orthorhombic AlInN2(100) [wurtzite (11-20)]/cubic InP(110) by r²SCAN+rVV10 => ideal work of separation (W_sep) 1.39 J/m^2, shortest nearest-neighbor distance across the interface 1.77 Å, interfacial dipole -0.88 eV
monoclinic C6H13Cl2Fe2NO11 (#9) by r²SCAN+U+rVV10 => average Bader volume per N atom 13.4 Å3, average Bader volume per H atom 4.0 Å3, average Bader volume per Fe atom 8.1 Å3, average Bader volume per C atom 6.5 Å3, average Bader volume per O atom 16.3 Å3, average Bader volume per Cl atom 33.3 Å3
Pt5InSb (P4/mmm) by r2SCAN => calculated band gap with SOC 0.00 eV
hexagonal Zr6FeSe2 (#189) by r2SCAN => average Bader volume per Zr atom 17.7 Å3, average Bader volume per Fe atom 20.7 Å3, average Bader volume per Se atom 24.1 Å3
orthorhombic Hg3BeSeTe3 (#25) by ωB97X => calculated E_g^dir 4.487 eV
Pmc21 AlInN2(010) [wurtzite (10-10)] on P4/nmm CaHCl(001), fit 2 by r²SCAN+rVV10 => ideal work of separation (W_sep) 0.331 J/m^2, shortest nearest-neighbor distance across the interface 2.98 Å, interfacial dipole 0.326 eV
orthorhombic CaAuZn (#44) by r2SCAN => 400–700 nm absorption cross section per volume of a sphere in water in the small-particle limit 20 μm²/μm³, 700–1350 nm absorption cross section per volume of a sphere in water in the small-particle limit 6.2 μm²/μm³
LiLaW2O8 (P-1) by r2SCAN => E_f -2.75 eV atom⁻¹
Tb4CuS3 (Cmmm) by r2SCAN => incompressibility 88 GPa
triclinic KH2S4 (#1) by HSE06 => calculated E_g 2.64 eV
monoclinic Na3SiSe4 (#14), iodine dopant on a selenium site, Wyck. 4e, frac. coords 0.14 0.68 0.58, defect's lowest-energy growth limit by r²SCAN+rVV10 with HSE06 band edges (remark: further charges may be stable) => formation energy E_f of the defect with charge +1 for a Fermi level at the top of the valence band 0.26 eV
cubic ThGe3 (#221) by r2SCAN => incompressibility 92 GPa